DFT results

Compound & Symmetry & Theory & Cp(300 K) [J/(mol K)] & Specific heat c at T = 300 K [J/g·K] & Cel [J/(mol K)] \\
\hline
Ti₄CN₃ & Pm-3m & r²SCAN & 149.6 & 0.609 & 2.4 \\
Sc₂GeSe & R-3m & r²SCAN & 95.6 & 0.396 & 0.4 \\